Crystal & Space group & Theory & Reflectivity (450 nm) [%] & Reflectivity (550 nm) [%] & Reflectivity (633 nm) [%] & Reflectivity (650 nm) [%] \\
\hline
Sr$_{3}$Pd$_{4}$Ge$_{4}$ & Immm & r²SCAN & 44 & 55 & 55 & 55 \\